Computed values

According to r2SCAN meta-GGA, Sc2SiS in R-3m has a first moment of the normalized scandium partial phonon density of states of 202 1/cm, a first moment of the normalized silicon partial phonon density of states of 289 1/cm and a first moment of the normalized sulfur partial phonon density of states of 243 1/cm.
At the r2SCAN meta-GGA level, orthorhombic BaSi2O5 in No. 62 shows a first moment of the normalized barium partial phonon density of states of 94 1/cm, a first moment of the normalized silicon partial phonon density of states of 598 1/cm and a first moment of the normalized oxygen partial phonon density of states of 500 1/cm.
According to r²SCAN+rVV10, monoclinic EuCl3 in No. 11 has a phonon band center of 151 1/cm, a Debye temp. (from avg. phonon frequency) of 289 K, a width of the largest phonon bandgap of 0 1/cm, a zero-point energy of 28.0 meV per atom and a constant-volume specific heat (Cv, 298 K) of 0.368 J/g·K.
At the r²SCAN+U level, orthorhombic LiMnFeO4 in No. 74 shows a first moment of the normalized lithium partial phonon density of states of 395 1/cm, a first moment of the normalized manganese partial phonon density of states of 334 1/cm, a first moment of the normalized iron partial phonon density of states of 246 1/cm and a first moment of the normalized oxygen partial phonon density of states of 464 1/cm.
According to r²SCAN+rVV10, orthorhombic Ca2Cu in No. 62 has a first moment of the normalized calcium partial phonon density of states of 134 1/cm and a first moment of the normalized copper partial phonon density of states of 118 1/cm.
At the r²SCAN+rVV10 level, monoclinic Er(OH)2Cl in No. 11 shows a first moment of the normalized erbium partial phonon density of states of 131 1/cm, a first moment of the normalized oxygen partial phonon density of states of 443 1/cm, a first moment of the normalized hydrogen partial phonon density of states of 1644 1/cm and a first moment of the normalized chlorine partial phonon density of states of 171 1/cm.
According to r²SCAN+U, alpha-Co2P2O7 has a first moment of the normalized cobalt partial phonon density of states of 196 1/cm, a first moment of the normalized phosphorus partial phonon density of states of 645 1/cm and a first moment of the normalized oxygen partial phonon density of states of 525 1/cm.
At the r2SCAN meta-GGA level, monoclinic KClO3 shows a first moment of the normalized potassium partial phonon density of states of 118 1/cm, a first moment of the normalized chlorine partial phonon density of states of 480 1/cm and a first moment of the normalized oxygen partial phonon density of states of 410 1/cm.
At the r²SCAN+rVV10 level, orthorhombic CrO3 in No. 40 shows a first moment of the normalized chromium partial phonon density of states of 421 1/cm and a first moment of the normalized oxygen partial phonon density of states of 437 1/cm.
At the r²SCAN+rVV10 level, triclinic C18H20CuN4O6 in No. 2 shows a first moment of the normalized nitrogen partial phonon density of states of 698 1/cm, a first moment of the normalized hydrogen partial phonon density of states of 1682 1/cm, a first moment of the normalized copper partial phonon density of states of 204 1/cm, a first moment of the normalized carbon partial phonon density of states of 863 1/cm and a first moment of the normalized oxygen partial phonon density of states of 484 1/cm.
At the r²SCAN+U level, triclinic Mg2InWO6 in No. 1 shows a first moment of the normalized magnesium partial phonon density of states of 325 1/cm, a first moment of the normalized indium partial phonon density of states of 174 1/cm, a first moment of the normalized tungsten partial phonon density of states of 184 1/cm and a first moment of the normalized oxygen partial phonon density of states of 448 1/cm.
According to r²SCAN+rVV10, K2CuTaSe4 in Fddd has a first moment of the normalized potassium partial phonon density of states of 92 1/cm, a first moment of the normalized copper partial phonon density of states of 131 1/cm, a first moment of the normalized tantalum partial phonon density of states of 159 1/cm and a first moment of the normalized selenium partial phonon density of states of 140 1/cm.